At the r²SCAN+SOC level, intermetallic Ti2NbCu [Fm-3m] shows a volume of the conventional unit cell of 248.6 Å³, a number of formula units Z of 4 and a volume per atom of 15.54 Å³.
At the SevenNet-l3i5 (machine-learned potential) level, AsFe2IZr2 [R3m] shows a volume of the conventional unit cell (hexagonal axes, Z = 3) of 333.4 Å³ and a volume per atom of 18.52 Å³.
According to DFT-r2SCAN, intermetallic V4Pd3Cu [C222] has a volume of the conventional unit cell (Z = 2) of 223.8 Å³.
At the PET-OMAD-S (machine-learned potential) level, B2GeIr2 [I4/mmm] shows a volume of the conventional unit cell of 115.1 Å³, a number of atoms in the cell of 10 and a volume per atom of 11.51 Å³.
At the r²SCAN+rVV10 level, Cl4Cr2NiS2 [C2/m] shows a volume of the conventional unit cell (Z = 2) of 358.6 Å³.
At the DFT-HSE06 level, potassium lanthanum rhenium nitride (K2LaReN4) [I-4] shows a volume of the conventional unit cell (Z = 2) of 328.3 Å³.
At the DFT-r2SCAN level, NiAs-type IrSn shows a volume of the conventional unit cell of 77.66 Å³ and a number of formula units Z of 2.
At the r²SCAN+rVV10 level, SeTeW [P-6m2] shows a volume of the conventional unit cell of 138.7 Å³, a number of atoms in the cell of 6 and a volume per atom of 23.11 Å³.
At the DFT-HSE06 level, lithium titanium chromium sulfide (Li2TiCrS4) [P2/m] shows a volume of the conventional unit cell of 129.8 Å³, a number of atoms in the cell of 8 and a volume per atom of 16.23 Å³.
At the DFT-r2SCAN level, potassium acid sulfate [P41] shows a volume of the conventional unit cell of 434.3 Å³ and a number of atoms in the cell of 28.
According to DFT-HSE06, MgTiZrPd [Cmm2] has a volume of the conventional unit cell of 151.0 Å³ and a number of atoms in the cell of 8.
According to r²SCAN+rVV10, mercury neptunium bromide (HgNp2Br8) [C2/m] has a volume of the conventional unit cell (Z = 2) of 755.0 Å³.
At the BEEF-vdW level, intermetallic Ta2Ag [I4/mmm] shows a volume of the conventional unit cell of 109.1 Å³ and a number of formula units Z of 2.
At the DFT-r2SCAN level, intermetallic PdGa7 [Fm-3m] shows a volume of the conventional unit cell of 530.7 Å³, a number of atoms in the cell of 32 and a volume per atom of 16.58 Å³.
At the DFT-PBEsol level, intermetallic Rh7Pt [Immm] shows a volume of the conventional unit cell of 219.0 Å³ and a number of atoms in the cell of 16.
According to DFT-PBE, AlAsGa2P2 [Imm2] has a volume of the conventional unit cell of 261.0 Å³ and a number of formula units Z of 2.
According to PET-OMat-S (machine-learned potential), intermetallic IrRh3 [P-6m2] has a volume of the conventional unit cell (4 atoms) of 56.91 Å³.
According to DFT-r2SCAN, BaSr6PbBe4Ti7O26 [Cm] has a volume of the conventional unit cell of 1045 Å³ and a number of formula units Z of 2.
According to DFT-HSE06, Co4BC [Fdd2] has a volume of the conventional unit cell (Z = 8) of 423.8 Å³.
At the MACE-MPA-0 (machine-learned potential) level, intermetallic CeAu4Zn2 [I4/mmm] shows a volume of the conventional unit cell of 268.3 Å³, a number of atoms in the cell of 14 and a volume per atom of 19.16 Å³.
At the DFT-HSE06 level, barium metavanadate [Pbam] shows a volume of the conventional unit cell of 239.1 Å³, a number of formula units Z of 2 and a volume per atom of 13.28 Å³.
According to DFT-r2SCAN, Y2MgZr [P4/mmm] has a volume of the conventional unit cell (Z = 1) of 112.2 Å³.
At the MACE-MPA-0 (machine-learned potential) level, In4Al2P3Sb3 [P3m1] shows a volume of the conventional unit cell (12 atoms) of 349.3 Å³.
At the PET-MAD-S 1.6 (machine-learned potential) level, titanium rhodium sulfide (Ti2RhS4) [C2/m] shows a volume of the conventional unit cell of 231.4 Å³ and a number of formula units Z of 2.
According to DFT-PBEsol, In4P3Sb [R3m] has a volume of the conventional unit cell (hexagonal axes, 24 atoms) of 661.0 Å³ and a volume per atom of 27.54 Å³.
According to r²SCAN+rVV10, Sc4AlZrN4 [P63/mmc] has a volume of the conventional unit cell (Z = 2) of 266.4 Å³.
According to WC, scandium yttrium aluminum oxide (ScY2AlO6) [R3] has a volume of the conventional unit cell (hexagonal axes, Z = 3) of 360.9 Å³ and a volume per atom of 12.03 Å³.
According to DFT-r2SCAN, Al3AsGa3N2P3 [Cm] has a volume of the conventional unit cell (Z = 2) of 408.8 Å³.
At the SevenNet-l3i5 (machine-learned potential) level, ScLaTiAlO6 [R3] shows a volume of the conventional unit cell (hexagonal axes, 30 atoms) of 349.7 Å³ and a volume per atom of 11.66 Å³.
According to LDA+U, barium copper gold arsenide (Ba4CuAuAs2) [P4/mmm] has a volume of the conventional unit cell (8 atoms) of 229.7 Å³.
At the CAM-B3LYP level, In2LiSbTe2 [I-4m2] shows a volume of the conventional unit cell of 405.5 Å³, a number of atoms in the cell of 12 and a volume per atom of 33.79 Å³.
According to DFT-PBE, cobalt nickel silicide (Co2Ni3Si10) [Immm] has a volume of the conventional unit cell of 391.1 Å³ and a number of formula units Z of 2.